Computed values

WC predicts that rhombohedral Na2Li2BaP2 in R-3m has a lowest ω_opt(Γ) (< 0 if imaginary) of 84.75 cm^-1.
r²SCAN predicts that cubic Nb3Zn in Pm-3n has a density of states within about 0.4 eV of the Fermi energy of 1.193 states/eV per atom.